crystal  space group  system  method  average surface stress (f_xx + f_yy)/2 (positive in tension) [N/m]
IrPtNiO6 (10-12)  P-31c  terminated by 2 O over 2 O and PtIr  DFT-r2SCAN  1.5
rock-salt AgCl  Fm-3m  (311) surface, ending in half a plane of Ag over Cl  DFT-r2SCAN  0.0